Task: estimate the r2SCAN+SOC result for Cs2MgGeTe4 (space group I-42m).
Answer: valence spin splitting 0.00 meV, conduction spin splitting 0.00 meV and conduction spin splitting coefficient α 0.07 eV Å

Q: What does PET-MAD-S 1.6 (machine-learned potential) give for NbTa3C2 (space group C2/m)?
A: The lowest optical phonon at the zone centre (negative if imaginary) is 109.1 cm⁻¹.

Task: estimate the r2SCAN meta-GGA result for a (100)-oriented surface of Sc3Zr2Co2 (space group C2/m) (terminated by half a plane of Sc over Sc and Zr).
Answer: moment within spheres of topmost atoms (Co) 0.84 μB

Task: estimate the r2SCAN meta-GGA result for Y2Sc3Si4 (space group P21/c).
Answer: shear modulus 61.9 GPa, Young's modulus 152 GPa, Poisson ratio 0.23, density 3.84 g/cm³, hydrostatic bulk modulus 93.3 GPa and universal anisotropy index 0.10

Task: estimate the r2SCAN meta-GGA result for ScZrFe2Ge2C (space group Cm).
Answer: plasma frequency 2.30 eV, rms Fermi velocity 2.98 ×10⁵ m/s, resistivity times mean free path 29.3 ×10⁻¹⁶ Ω m², lowest plasma frequency 2.06 eV, highest plasma frequency 2.47 eV and resistivity times mean free path along best axis 25.8 ×10⁻¹⁶ Ω m²

Q: What does r2SCAN meta-GGA give for the (110) surface of B2 PdBe (space group Pm-3m)?
A: The work function is 5.07 eV.

Q: What does r2SCAN+SOC give for holes in YAgOTe (space group P4/nmm)?
A: The Seebeck coefficient at 900 K (doping 1e+18 per cm³) is 716 μV/K, the Seebeck coefficient at 900 K (doping 1e+19 per cm³) is 519 μV/K, the Seebeck coefficient at 900 K (doping 1e+20 per cm³) is 327 μV/K and the Seebeck coefficient at 900 K (doping 1e+21 per cm³) is 149 μV/K.

Task: estimate the r2SCAN+rVV10 result for I4/mmm Sr2ZnN2(001) on I-43m Ca4Al6O13(100).
Answer: work of separation 1.52 J/m², shortest distance across 1.81 Å and interface dipole -0.0623 eV

Task: estimate the r2SCAN+rVV10 result for Ba2FeUS5 (space group Cmc21).
Answer: energy above hull 16 meV/atom, cohesive energy 5.28 eV/atom, density 5.22 g/cm³ and formation energy with spin-orbit coupling -1.866 eV/atom

Q: What does r2SCAN meta-GGA give for AuV2S4 (space group Imm2)?
A: The mean on site force constant (Au) is 121 N/m, the mean on site force constant (V) is 267 N/m and the mean on site force constant (S) is 191 N/m.

Task: estimate the GLLB-SC result for orthorhombic strontium zirconium trioxide (space group Pnma).
Answer: mean electron effective mass 0.79 m_e

Task: estimate the r2SCAN meta-GGA result for Zr4ReZn3 (space group P4/mmm).
Answer: mean Bader charge (Zr) 1.25 e, mean Bader charge (Re) -1.78 e and mean Bader charge (Zn) -1.07 e